Simulation summary

WOCl4 (I4) | r²SCAN+rVV10 | highest phonon frequency: 1006 cm-1 | highest longitudinal phonon frequency at gamma: 919 cm-1 | mean phonon frequency: 241 cm-1 | Debye temperature of the mean phonon frequency: 463 K | widest phonon gap: 420 cm-1 | zero point energy: 44.9 meV/atom
CaAg₂SiSe₄ (#23) | r²SCAN and r²SCAN+rVV10 (remark: signs depend on the cell's orientation) | electrons' part of the Pockels coefficient (r63): 0.35 pm/V | electrons' part of the Pockels coefficient (r41): 0.37 pm/V | electrons' part of the Pockels coefficient (r52): 0.29 pm/V
La₃MnO₆ (#36) | r²SCAN+U shifted to the HSE06 gap | calculated onset above band gap: 0.03 eV | onset of direct absorption at 10 per μm: 4.42 eV | direct absorption at 589 nm: 0.00 per μm | efficiency of an ideal solar cell 0.5 μm thick by direct absorption: 15.3 %
CdSiP₀.₇₅As₁.₂₅ (#122), disordered solid solution | DFT-HSE06 | calculated band gap: 1.80 eV
ZnSnF4 (P-1), holes | HSE06 + SOC | Seebeck coefficient at 600 K (doping 1e+18 per cm³): 687 μV/K | Seebeck coefficient at 600 K (doping 1e+19 per cm³): 488 μV/K | Seebeck coefficient at 600 K (doping 1e+20 per cm³): 291 μV/K | Seebeck coefficient at 600 K (doping 1e+21 per cm³): 103 μV/K
Ag₄Au₃Sn₂ (#12) | DFT-r2SCAN | mean interband ε2 from 800 to 2500 nm: 49
Sr₃Th₂ZrAs₆ (#12) | r²SCAN+rVV10 | mean Bader charge (Sr): 1.42 e | mean Bader charge (Th): 2.01 e | mean Bader charge (Zr): 1.87 e | mean Bader charge (As): -1.69 e
MgAl₃GeN₅ (#4) | DD-r²SCANH with spin-orbit coupling | calculated band gap: 5.83 eV
AgZn₄Ga₂ (#1) | DFT-r2SCAN | mean Bader basin volume (Ag): 19.4 Å³ | mean Bader basin volume (Zn): 15.3 Å³ | mean Bader basin volume (Ga): 18.5 Å³
UIBr₂ (#63) | r²SCAN+rVV10 shifted to the HSE06 gap | refractive index at 589 nm (along a): 2.83 | refractive index at 589 nm (along b): 2.24 | refractive index at 589 nm (along c): 2.29
NaSbTeSe (#160), temperature: 900, bands: hse06, carriers: holes, doping: 19 | phonons at Γ and the response to a field (r²SCAN+rVV10) | static permittivity, as AMSET was given it: 73.7 | polar phonon's effective energy: 22 meV
Mg2CdZn3Se6 (P3m1) | DFT-r2SCAN (remark: without LO-TO splitting) | top optical phonon: 332 cm⁻¹